Computed values

Q: What does r²SCAN+U give for O₂₈PtTi₁₃ (C2)?
A: The density ρ is 4.34 g/cm^3 and the E_compound − E_competing phases is 27 meV atom⁻¹.

Q: What does r²SCAN+rVV10 give for Hg₂MgSe₃ (Imm2)?
A: The density ρ is 6.56 g/cm^3, the E_compound − E_competing phases is 36 meV atom⁻¹ and the cohesive energy is 2.52 eV atom⁻¹.